Calculated properties

r2SCAN predicts that RbZn(HSeO3)2Br (P2/c) has an energy above hull of 0.0 meV/atom, a cohesive energy of 3.52 eV/atom and a density of 3.81 g/cm³.
r2SCAN+rVV10 predicts that K2ZnI2Br2 (Ama2) has an energy above hull of 0.0 meV/atom, a cohesive energy of 2.78 eV/atom, a density of 3.71 g/cm³ and a formation energy with spin-orbit coupling of -1.431 eV/atom.
r2SCAN+rVV10 predicts that C16H13N3S2 (P2_1) has an energy above hull of 204 meV/atom, a cohesive energy of 5.11 eV/atom and a density of 1.51 g/cm³.
r2SCAN gives Al4C2SeS (I-4) an energy above hull of 8 meV/atom, a cohesive energy of 5.02 eV/atom and a density of 3.19 g/cm³.
r2SCAN gives lithium palladium hydride (Li2PdH4) (I4/mmm) an energy above hull of 13 meV/atom, a cohesive energy of 2.71 eV/atom and a density of 3.14 g/cm³.
r2SCAN+U predicts that ytterbium chromium fluoride (YbCrF6) (R-3) has an energy above hull of 26 meV/atom and a density of 4.84 g/cm³.
r2SCAN+rVV10 predicts that Rb3CmAt6 (C2) has an energy above hull of 62 meV/atom, a density of 5.40 g/cm³, a net moment of 7 μB per formula unit and a formation energy with spin-orbit coupling of -1.244 eV/atom.
r2SCAN predicts that Y3Sb5O12 (I-43m) has an energy above hull of 0.0 meV/atom, a cohesive energy of 5.37 eV/atom, a density of 5.65 g/cm³ and a formation energy with spin-orbit coupling of -2.405 eV/atom.